Calculated properties

The (10-1) surface of CuNi2O3 (C2/m) was studied in r2SCAN+U, where its surface energy equals 0.87 J m⁻². I-43d Bi4Si3O12(100) on C2/c BiVO4(010) was studied in r2SCAN+rVV10, where its ideal work of separation equals 0.697 J m⁻², its shortest interfacial contact distance equals 1.93 angstrom and its interface dipole potential equals -0.616 eV. Within r²SCAN, SrRhZn (Pnma) is found to have an absorption cross section per particle volume (C_abs/V) for a small sphere immersed in water, 400 to 700 nm of 19 μm²/μm³ and an absorption cross section per particle volume (C_abs/V) for a small sphere immersed in water, 700 to 1350 nm of 6.4 μm²/μm³. Substitutional H on the O site (HO) in amorphous Ga₂O₃ (averaged over sites) was studied in HSE (remark: this method missed its lab check; a learned potential made the glass), where its vertical defect level above E_v, charge state 0 to +1 equals 2.33 eV, its E_C − E_t, vertical transition 0 → +1 equals 1.43 eV, its vertical defect level above E_v, charge state -1 to 0 equals 1.58 eV and its E_C − E_t, vertical transition -1 → 0 equals 2.18 eV. Within r²SCAN, NiRh2Pt (I-4m2) is found to have a real part of the relative permittivity at 633 nm of -31 and an ε″(633 nm) of 34. Within r²SCAN, Mn2SbAs (P-6m2) is found to have an electric field gradient V_zz at Mn of -2.20 ×10²¹ V/m², a (V_xx − V_yy)/V_zz at the Mn site of 0.00, a size of the Mn NMR quadrupolar coupling C_Q of 17.6 MHz, a position of the highest-frequency peak in the manganese NQR spectrum of 5.27 MHz, an electric field gradient V_zz at Sb of 0.97 ×10²¹ V/m² and a (V_xx − V_yy)/V_zz at the Sb site of 0.00. NpB₃F₁₂ (P6₃/m, no. 176) was studied in r²SCAN, where its magnetic moment equals 0.00 μ_B/atom. Within r²SCAN, PtNi₃Co (P2₁/m, no. 11) is found to have an avg. Bader charge (Co) of 0.28 e, an avg. Bader charge (Ni) of 0.10 e and an avg. Bader charge (Pt) of -0.57 e. Within r²SCAN, interstitial Au (Auᵢ) diffusion in cuprite dicopper oxide (-1 charge state) (remark: The lowest form's or the saddle's largest moves, in the smaller cell and then in HSE06, add up to over 0.8 Å, so HSE06's value is less sure) is found to have a 3D migration energy barrier E_m of 0.69 eV. La4MgAg5 (P4/mmm) was studied in r²SCAN (remark: metallic, and in good metals electrons carry most of the heat), where its bulk/shear modulus ratio equals 3.56, its longitudinal sound velocity v_L equals 3.20 km/s, its transverse acoustic velocity equals 1.45 km/s, its average sound speed v_avg equals 1.63 km/s, its characteristic Debye temperature Θ equals 164 K and its minimum lattice thermal conductivity κ_min equals 0.39 W/m-K. MgBa₂H₆ (P6₃mc, no. 186) was studied in r2SCAN+rVV10, where its magnetic moment equals 0.00 μ_B/atom. K5SnSb3 (P21/c) was studied in r2SCAN+rVV10 shifted to the HSE06 gap, where its long-wavelength refractive index equals 2.78, its electronic contribution to the dielectric constant equals 7.73, its real refractive index (589 nm) equals 2.88, its birefringence in the long-wavelength limit equals 0.101, its birefringence at 589 nm equals 0.746 and its direct absorption edge (α = 1 μm⁻¹) equals 1.27 eV. MnIrGe2 (Pmmn) was studied in r2SCAN with spin–orbit coupling, where its orbital moment of Ir for a-axis magnetisation equals -0.005 Bohr magnetons. The (001) surface of Ca3IrSn3 (C2/m) (14.3 Å film) was studied in GGA-PBEsol, where its work function φ equals 3.74 eV. Zn₂MgTe₃ (Cc, no. 9) was studied in r²SCAN, where its calculated density equals 4.92 g/cm^3, its E_compound − E_competing phases equals 13 meV atom⁻¹ and its E_coh equals 2.63 eV per atom. Within r²SCAN, SrRh2(P2O7)2 (P-1) is found to have a shortest P–O bond length of 1.50 angstrom, a shortest Rh–O bond length of 2.01 angstrom and a shortest Sr–O bond length of 2.46 angstrom. PdNbSi (Pnma, no. 62) (-1% strain applied along the [100] axis) was studied in PBEsol+DMFT, where its long-time d-shell moment in the paramagnet (maximum over sites) equals 0.129 Bohr magnetons, its instantaneous d-shell moment (maximum over sites) equals 1.746 Bohr magnetons and its mass enhancement m*/m equals 1.102. Within r2SCAN+rVV10, TcCs₂I₆ (Fm3̄m, no. 225) is found to have a cell volume per atom of 41.0 Å³/atom. Within PBEsol+DMFT, Cu₂ScO₄ (I4₁/a, no. 88) is found to have a long-time d-shell moment in the paramagnet (maximum over sites) of 0.332 Bohr magnetons, an instantaneous d-shell moment (maximum over sites) of 0.861 Bohr magnetons and a mass enhancement m*/m of 2.039. Within G0W0+BSE, AlIrF₆ (R3̄, no. 148) is found to have an energy of the lowest optically active exciton of 6.103 eV. Within r²SCAN, Sc3CoC4 (Immm) is found to have a root-mean-square displacement of carbon atoms along a at 298 K of 0.069 angstrom, a r.m.s. amplitude of vibration of carbon parallel to the b axis at 298 K of 0.060 angstrom and a r.m.s. amplitude of thermal vibration of C along the c-axis at T = 298 K of 0.063 angstrom. Within r2SCAN with spin–orbit coupling, Zn₂Si₂SbAs₃ (C2, no. 5) (remark: The undoped crystal's own electrons and holes change the coefficient by 10 μV/K or more up to 10¹⁸ per cm³ at 900 K, and the second set's often at heavier doping and lower temperature too. Those values hang on the gap, and on giving electrons and holes the same relaxation time. r2SCAN usually makes a gap too narrow. HSE06 gives these bands a gap of 1.29 eV) is found to have an intrinsic S at T = 600 K (DOS scattering model) of -627 uV/K and an intrinsic S at T = 900 K (DOS scattering model) of -390 uV/K. Within r2SCAN+U and HSE06, SnMn₂NiO₆ (P1, no. 1) (remark: signs depend on the cell's orientation) is found to have an e21 coefficient of 0.15 C/m2, an e22 coefficient of -0.06 C/m2, an e23 coefficient of 0.16 C/m2, an e24 coefficient of -0.19 C/m2, an e25 coefficient of -0.09 C/m2 and an e26 coefficient of -0.29 C/m2. Cd₂CeLaAs₂O₂ (P4mm, no. 99) was studied in r²SCAN, where its spontaneous magnetization equals 0.071 T. TaTi₅C₆ (C2/m, no. 12) was studied in r²SCAN, where its electric field gradient V_zz at Ta equals -0.49 ×10²¹ V/m², its (V_xx − V_yy)/V_zz at the Ta site equals 0.13, its size of the Ta NMR quadrupolar coupling C_Q equals 37.8 MHz and its position of the highest-frequency peak in the tantalum NQR spectrum equals 8.08 MHz. Al₂Zn₉Ba (I4₁/amd, no. 141) was studied in r²SCAN, where its electric field gradient V_zz at Ba equals 0.78 ×10²¹ V/m², its (V_xx − V_yy)/V_zz at the Ba site equals 0.00, its size of the Ba NMR quadrupolar coupling C_Q equals 4.47 MHz, its position of the highest-frequency peak in the barium NQR spectrum equals 2.24 MHz, its electric field gradient V_zz at Al equals 1.47 ×10²¹ V/m² and its (V_xx − V_yy)/V_zz at the Al site equals 0.74. Pd₂YF₈ (C2/m, no. 12) was studied in r²SCAN, where its cell volume per atom equals 14.5 Å³/atom. Au₃Ba₂Si (Pmm2, no. 25) was studied in r²SCAN, where its enthalpy of formation equals -0.72 eV per atom. Within GGA-PBEsol, Sc₂Te (P6₃mc, no. 186) is found to have a lowest zone-centre optic mode frequency (negative when imaginary) of 55.06 cm^-1. Holes in PdTa₂Se₆ (C2/m, no. 12) was studied in r2SCAN with spin–orbit coupling (remark: The undoped crystal's own electrons and holes change the coefficient by 10 μV/K or more up to 10²⁰ per cm³ at 300 K, up to 10²⁰ at 600 K and up to 10²¹ at 900 K, and the second set's often at heavier doping and lower temperature too. Those values, of which some even have their sign reversed, hang on the overlap, and on giving electrons and holes the same relaxation time. r2SCAN can close a real gap), where its thermoelectric power (TEP) at 900 K with doping of 1e+18 per cubic centimetre equals -14 uV/K, its thermoelectric power (TEP) at 900 K with doping of 1e+19 per cubic centimetre equals -14 uV/K, its thermoelectric power (TEP) at 900 K with doping of 1e+20 per cubic centimetre equals -12 uV/K and its thermoelectric power (TEP) at 900 K with doping of 1e+21 per cubic centimetre equals 11 uV/K. Substitutional Cl on the S site (ClS) (site 2 of 2) in Ge₃S₂Se (P2₁/m, no. 11) (1-in-8 replacement) was studied in r2SCAN+rVV10, where its substitution energy E_sub equals 0.37 eV. Within r²SCAN, GaSrAsO (P6₃mc, no. 186) is found to have a number of electrons in occupied 4s states per Ga atom of 0.9, a VBM-referenced center of mass of the occupied Ga 4s partial DOS of -6.60 eV, a number of electrons in occupied 4p states per Ga atom of 1.6, a VBM-referenced center of mass of the occupied Ga 4p partial DOS of -4.38 eV, a number of electrons in occupied 4s states per As atom of 1.5 and a VBM-referenced center of mass of the occupied As 4s partial DOS of -10.24 eV.